First-principles data

Within r2SCAN+rVV10, C6H7AgN2O2S (P21/c) is found to have a distance between the nearest carbon and hydrogen atoms of 1.08 angstrom, a distance between the nearest carbon and nitrogen atoms of 1.34 angstrom, a distance between the nearest oxygen and sulfur atoms of 1.45 angstrom and a distance between the nearest silver and nitrogen atoms of 2.14 angstrom.